DFT results

r2SCAN, for the best-conducting or the mean polarisation gives Ba<sub>4</sub>PbBi<sub>2</sub>SnO<sub>12</sub> (#146) a photon energy at which the interband ε<sub>2</sub> reaches 1 for the best-conducting or the mean polarization of 0.87 eV and a lowest plasmon energy for the most conductive or the average polarisation of 0.51 eV.
r2SCAN, for the best-conducting or the mean polarisation predicts that SrLaC4 (Imma) has a photon energy at which the interband ε<sub>2</sub> reaches 1 for the best-conducting or the mean polarization of 2.50 eV and a lowest plasmon energy for the most conductive or the average polarisation of 2.17 eV.